Computed values

| Compound | Space group | Functional | Remark | Excess enthalpy over a mechanical mixture of I4/mcm Cr2B and I4/mcm V2B [meV/atom] |
|---|---|---|---|---|
| orthorhombic V3CrB2 | Fmm2 | PET-OMat-S (machine-learned potential) | doubtful: the cell and its end members may not have kept one structure | -4.512 |